First-principles data

* FeGaSi in F-43m: PET-OMat-S (machine-learned potential) cell volume (Z = 4) 170.0 Å³